| crystal | space group | method | remark | net magnetic moment [μB/formula unit] |
|---|---|---|---|---|
| As4 Cs8 Ge12 Li3 Na1 | R3, #146 | DFT-r2SCAN | - | 0.00 |
| C3 Hf2 Ti2 | C2/m, #12 | DFT-r2SCAN | - | 0.00 |
| Ga2 Mg3 Se6 | C2, #5 | DFT-r2SCAN | - | 0.00 |
| Ir1 Mo1 O4 | P2_1/c, #14 | DFT-PBEsol | another spin order may be lower | 0.94 |
| Co1 La2 O6 V1 | P4/mmm, #123 | DFT-PBEsol | doubtful; another spin order may be lower | 1.69 |
| C7 Ta6 Zr3 | P-31m, #162 | DFT-PBEsol | - | 0.00 |
| Co2 Fe3 Mn2 Ni3 | P4/mmm, #123 | HISS | another spin order may be lower | 21.58 |
| Br3 I5 V4 | Cm, #8 | rVV10 | not the ground state | 12.0 |
| Er1 Li1 Ni1 Sn1 | F-43m, #216 | MS0 | another spin order may be lower | 3.0 |
| Cu6 Fe2 Pb3 S12 Zn1 | I-4, #82 | DFT-r2SCAN | the magnetic order is undecided | 7.58 |
| LiNbMoO6 | Pbcn | r²SCANh | - | 0.00 |
| Ba1 Bi1 Ca1 | I4/mmm, #139 | DFT-PBE | - | 0.00 |
| Al1 V1 Zn2 | P4/mmm, #123 | DFT-r2SCAN | - | 0.00 |
| Ag40 Al1 Au15 | P1, #1 | DFT-PBEsol | - | 0.00 |
| Be2 C2 Mo1 | P6_3/mmc, #194 | DFT-r2SCAN | - | 0.00 |
| Mn2NiSi | I-4m2 | PW91 | doubtful | 0.38 |
| Sn2NiF6 | P-3 | PBEsol+U | other calculations of this phase find no net moment | 2.00 |
| N5 Ti1 V1 Zn3 | P2_1, #4 | DFT-r2SCAN | - | 0.00 |
| Cu1 O4 Re1 | Cmcm, #63 | DFT-r2SCAN | - | 0.00 |
| Li4WO5 | I4/m | DFT-r2SCAN | - | 0.00 |
| F8 Ni3 Tl2 | R-3m, #166 | r²SCAN+rVV10 | - | 6.00 |
| O4 Ta1 Ti1 | P2/c, #13 | DFT-r2SCAN | - | 1.00 |
| B1 Cl1 S1 | P6_3mc, #186 | r²SCAN+rVV10 | - | 0.00 |
| C2 Mg3 N6 V6 | P-31m, #162 | DFT-r2SCAN | - | 0.00 |
| C1 P2 V2 | P6_3/mmc, #194 | DFT-PBEsol | - | 0.00 |
| Ba3Al2F12 | P-4m2 | DFT-r2SCAN | - | 0.00 |
| CoN | Fm-3m | DFT-PBEsol | - | 0.25 |
| Cl1 Hf2 I1 N2 | P-3m1, #164 | r²SCAN+D4 | - | 0.00 |
| Cr1 Pt2 Rh9 | P4/mmm, #123 | DFT-r2SCAN | - | 0.64 |
| B2 Co1 Fe2 Ni1 | Fmm2, #42 | DFT-PBEsol | another spin order may be lower | 4.41 |
| Mo1 N1 W1 | P4/nmm, #129 | DFT-r2SCAN | - | 0.00 |
| Cu1 F6 Ni1 Sr1 | P-31c, #163 | DFT-r2SCAN | another spin order may be lower | 1.00 |